Computed values

Crystal  Space group  Case  Functional  Remark  Result
Ba4Bi2O  I4/mmm  electrons  HSE06 + SOC  -  (PF/τ)_max (300 K) 2.2 ×10¹⁰ W/(m K² s); (PF/τ)_max (600 K) 6.9 ×10¹⁰ W/(m K² s)
tetragonal Cd2Hg2Te5Zn  I-4m2, no. 119  holes  r2SCAN + SOC  The undoped crystal's own electrons and holes change the coefficient by 10 μV/K or more up to 10¹⁹ per cm³ at 600 K and up to 10¹⁹ at 900 K, and the second set's often at heavier doping and lower temperature too. Those values, of which some even have their sign reversed, hang on the gap, and on giving electrons and holes the same relaxation time. r2SCAN usually makes a gap too narrow. HSE06 gives these bands a gap of 0.60 eV  (PF/τ)_max (300 K) 4.3 ×10¹⁰ W/(m K² s); (PF/τ)_max (600 K) 11 ×10¹⁰ W/(m K² s); (PF/τ)_max (900 K) 21 ×10¹⁰ W/(m K² s)
tetragonal Ca5Si3  I4/mcm, no. 140  electrons  r2SCAN + SOC  The undoped crystal's own electrons and holes change the coefficient by 10 μV/K or more up to 10²⁰ per cm³ at 300 K, up to 10²⁰ at 600 K and up to 10²¹ at 900 K, and the second set's often at heavier doping and lower temperature too. Those values, of which some even have their sign reversed, hang on the overlap, and on giving electrons and holes the same relaxation time. r2SCAN can close a real gap. HSE06 gives these bands no gap  (PF/τ)_max (300 K) 2.6 ×10¹⁰ W/(m K² s); (PF/τ)_max (600 K) 8.3 ×10¹⁰ W/(m K² s); (PF/τ)_max (900 K) 13 ×10¹⁰ W/(m K² s)
Rb3MgH5  I4/mcm  holes  r2SCAN + SOC  -  (PF/τ)_max (300 K) 4.3 ×10¹⁰ W/(m K² s); (PF/τ)_max (600 K) 10 ×10¹⁰ W/(m K² s); (PF/τ)_max (900 K) 14 ×10¹⁰ W/(m K² s)